Computed values

Cu2HgSiTe3Se (space group Cm), Eu on Hg's site, in the growth that favours it most by r2SCAN+rVV10 with HSE06 band edges => E_f(q = +1, EF = E_VBM) 1.63 eV, E_f(q = 0, EF = E_VBM) 1.49 eV
monoclinic Sc6PSe2S3 (space group C2/m) by r2SCAN => ΔHf -1.98 eV atom⁻¹
rhombohedral FeBO3(10-11)/rhombohedral Al2O3(01-12) interface, fit 2 by r2SCAN+rVV10 => interfacial work of separation 1.45 J/m^2, shortest nearest-neighbour distance across the interface 1.85 angstrom, interfacial dipole 0.513 eV
rhombohedral BaCaF2 (barium calcium fluoride) (space group R-3m) by HSE06 => ΔHf -3.01 eV atom⁻¹
double perovskite Sr2FeSbO6 (space group P2_1/c) by r2SCAN+U => avg. on-site spring constant k of Sr 107 N/m, avg. on-site spring constant k of Fe 230 N/m, avg. on-site spring constant k of Sb 596 N/m, avg. on-site spring constant k of O 184 N/m
NiPdTaTe3 (space group P21/m) by r2SCAN+rVV10 => Vzz(Ni) 2.98 ×10²¹ V/m², (Vxx − Vyy)/Vzz at the Ni site 0.15, modulus of the nickel nuclear quadrupole coupling e²Qq/h 11.7 MHz, highest pure quadrupole resonance frequency of nickel 5.87 MHz, Vzz(Pd) -5.22 ×10²¹ V/m², (Vxx − Vyy)/Vzz at the Pd site 0.40
tetragonal Y2Cu4GaSi3 (yttrium copper gallium silicide) (space group P-4m2) by r2SCAN => yttrium 4d density of states at the Fermi energy per eV per yttrium atom 0.47, copper 3d density of states at the Fermi energy per eV per copper atom 0.10, gallium 4s density of states at the Fermi energy per eV per gallium atom 0.041, gallium 4p density of states at the Fermi energy per eV per gallium atom 0.23, silicon 3p density of states at the Fermi energy per eV per silicon atom 0.31
tetragonal Sr2Y4Sb3N2 (space group I4/mmm) by r2SCAN+rVV10 => strontium 4d density of states at the Fermi energy per eV per strontium atom 0.10, yttrium 4d density of states at the Fermi energy per eV per yttrium atom 0.54, antimony 5s density of states at the Fermi energy per eV per antimony atom 0.003, antimony 5p density of states at the Fermi energy per eV per antimony atom 0.053, nitrogen 2p density of states at the Fermi energy per eV per nitrogen atom 0.035
Zn3GaAl12 (space group P4/mmm) by r2SCAN => L* (CIELAB colour) 95, CIELAB a* -1, colour coordinate b* -2, CIELAB chroma 2
tetragonal YNi2Si2 (yttrium nickel silicide) (space group I4/mmm), +2% (110) biaxial strain, out-of-plane dimension fixed by r2SCAN => electronic density of states near the Fermi level (within about 0.2 eV) 0.616 states/eV per atom, E_strain 11.93 meV per atom, mean in-plane stress σ∥ (positive = tensile) 6.048 GPa
tetragonal Ta4MnSi3 (tantalum manganese silicide) (space group I4/mcm) by r2SCAN => nearest-neighbour Mn–Mn distance 2.47 angstrom, nearest-neighbour Si–Si distance 2.47 angstrom, minimum manganese–silicon bond distance d_min 2.50 angstrom, minimum tantalum–silicon bond distance d_min 2.61 angstrom
HfNiAuSi2 (space group I-4m2) by PBEsol => ΔHf -0.51 eV atom⁻¹
cubic PoO2 (space group Fm-3m), oxygen monovacancy (V_O) by HSE06 => transition level (+2/0) above Ev 2.22 eV, transition level (+2/0) below Ec 0.36 eV
WMo (space group Fd-3m) by r2SCAN => r2SCAN resistivity of a square wire of width 8 nm at room temperature 18.0 micro-ohm cm
CsYS2 (space group P63/mmc) by r2SCAN => single-crystal elastic constant C33 88.93 GPa, single-crystal elastic constant C44 24.26 GPa, Poisson's ratio (Hill) 0.250, longitudinal sound velocity vl (polycrystalline) 4.450 km/s, transverse sound velocity vt of the polycrystalline aggregate 2.569 km/s, θD from the mean sound velocity 276.0 K
triclinic CaZrTi2O7 (calcium zirconium titanium oxide) (space group P-1) by HSE06 => theoretical min. direct gap 4.72 eV, theoretical band gap in the presence of spin-orbit coupling 4.66 eV
ZrNi2 (space group Fd-3m) by r2SCAN => most intense Raman peak 162 cm^-1
rhombohedral AlF3(10-14)/tetragonal ZnSnAs2(110) interface by r2SCAN+rVV10 => interfacial work of separation 0.64 J/m^2, shortest nearest-neighbour distance across the interface 2.08 angstrom, interfacial dipole 1.64 eV
hexagonal Cd(0001)/body-centered cubic Li(111) interface by r2SCAN+rVV10 => interfacial work of separation 1.27 J/m^2, shortest nearest-neighbour distance across the interface 2.71 angstrom, contact potential across the interface 0.94 eV
PbPo (space group Fm-3m), electrons by HSE06 with spin–orbit coupling => maximum power factor per unit relaxation time (PF/τ) at room temperature 20 ×10¹⁰ W/(m K² s), maximum power factor per unit relaxation time (PF/τ) at 600 K 56 ×10¹⁰ W/(m K² s), maximum power factor per unit relaxation time (PF/τ) at 900 K 100 ×10¹⁰ W/(m K² s)
tetragonal intermetallic Ni5Pt2Cu (space group I4/mmm) by r2SCAN => ΔHf -0.01 eV atom⁻¹
cubic NaKS (sodium potassium sulfide) (space group F-43m) by LDA => volume per atom 26.7 Å³ per atom
wurtzite AlN (space group P63mc), Ca on Al's site next to S on N's site by r2SCAN (remark: at or just beyond a band edge in HSE06) => acceptor ionization energy (0/-1) 4.98 eV
Sc2HfP (space group Cmcm) by r2SCAN => mean interband ε″ (800–2500 nm) 25
hexagonal intermetallic LaYPd4Ga2 (space group P-6m2) by r2SCAN => shear modulus 34.0 GPa, elastic modulus (E) 91.8 GPa, Poisson's ratio ν 0.35, density ρ 8.41 g cm⁻³, bulk modulus B 101 GPa, elastic anisotropy (universal index) 0.17
cubic Y3AlN (yttrium aluminum nitride) (space group Pm-3m), (100) surface plane, Y2N termination above YAl by r2SCAN => WF 3.17 eV
cubic intermetallic V3CrRu4 (space group Im-3m) by PET-OMat-S (machine-learned potential) (remark: without LO-TO splitting) => ω_max(Γ) 254 cm^-1
TlCo2O4 (space group P2/m) by r2SCAN+U => volume per atom 12.9 Å³ per atom
inverse perovskite Ti3InN(111)/hexagonal AlN(10-10) Schottky contact by r2SCAN+rVV10 with HSE06 band edges (remark: this method failed a lab check: a barrier's change between two metals on one substrate) => electron Schottky barrier 2.33 eV, hole Schottky barrier 3.31 eV
BaCuZn2 (space group R3m) by r2SCAN => bulk elastic modulus 48 GPa
tetragonal intermetallic Nb2Co2GaBi (space group I-42d) by r2SCAN => u_rms of Nb along c at 298 K 0.060 angstrom, u_rms of Nb perpendicular to c at 298 K 0.061 angstrom, u_rms of Co along c at 298 K 0.063 angstrom, u_rms of Co perpendicular to c at 298 K 0.062 angstrom, u_rms of Ga along c at 298 K 0.066 angstrom, u_rms of Ga perpendicular to c at 298 K 0.071 angstrom
rhombohedral KYTe2 (potassium yttrium telluride) (space group R-3m) by r2SCAN+rVV10 => ΔHf -1.67 eV atom⁻¹